First-principles data

| Compound | Space group | System | Functional | Result |
|---|---|---|---|---|
| hexagonal-diamond Ge | P63/mmc | - | HSE06 | calculated direct band gap 0.39 eV; calculated energy gap including spin-orbit interaction 0.28 eV; calculated spin-orbit-corrected direct band-gap energy 0.28 eV |
| monoclinic Nb3O7F | Cm, monoclinic | - | r2SCAN | electron Fröhlich coupling constant 2.27; binding energy of the electron polaron 193 meV; polaron mass for electrons 1.7 mₑ; average energy of the polar longitudinal-optic modes 83 meV |
| tetragonal Cs3Sn2Cl7 | I4/mmm, tetragonal | - | r2SCAN+rVV10 | electron band mass 0.34 mₑ |
| orthorhombic La2CuGaSe5 | Cmc2_1, orthorhombic | Se vacancy, Wyck. 4a, frac. coords. 0 0.31 0.34 | r2SCAN+rVV10 with HSE06 band edges | (+2/0) charge transition level above the VBM 0.78 eV; (+2/0) charge transition level below the CBM 0.62 eV |
| Ga7S10 | R32 | - | r2SCAN | elastic modulus c11 51.1 GPa; elastic modulus c12 10.7 GPa; elastic modulus c13 11.2 GPa; elastic modulus c33 80.8 GPa; elastic modulus c44 22.1 GPa; elastic modulus c14 -2.7 GPa |
| AgIn5Se4S4 | P-42m | at 600 K | r2SCAN+rVV10 | phononic part of the thermal conductivity 0.82 W/mK; κ_lat without phonon-isotope scattering 0.82 W/mK; lattice thermal conductivity of a polycrystal with 100 nm grains 0.69 W/mK; lattice thermal diffusivity (D_lat) 0.54 mm²/s; isochoric volumetric heat capacity 1.52 MJ/(m³ K); heat-capacity-weighted phonon–phonon linewidth in per cent of frequency 5.5 |
| La2Ni3ZnSn4 | P-4m2 | - | r2SCAN | mean atomic volume 20.9 Å3/atom |
| spinel MnSc2S4 | - | temperature: 300 K | r2SCAN | median MFP of heat-carrying phonons 120 nm; median group velocity of heat-carrying phonons 3.0 km s⁻¹; median relaxation time τ of the heat carriers 29 ps |